| Compound | Space group | Theory | Remark | Result |
|---|---|---|---|---|
| La4SiTe3 | I4/mmm | r2SCAN+rVV10 | - | magnetic moment per formula unit 0.00 μB |
| NpSrBr6 | #148 | r2SCAN+rVV10 | - | magnetic moment 3.00 μB per formula unit |
| Pt2UCaGe2 | #31 | r2SCAN | - | net magnetic moment 0.00 μB/formula unit |
| AlIn4Ti5 | #123 | r2SCAN | the magnetic order is undecided | magnetic moment 0.00 μB/formula unit |
| RuMgGe | #107 | r2SCAN+rVV10 | - | net magnetic moment 0.00 μB per formula unit |
| Ag4Ba2O3 | #71 | r2SCAN | - | total magnetic moment per formula unit 0.00 μB |
| Ti16C5N3 | #166 | r2SCAN | the magnetic order is undecided | magnetic moment 1.11 μB/formula unit |
| CrCuCoS4 | #16 | BEEF-vdW | another spin order may be lower | total magnetic moment 2.00 μB per formula unit |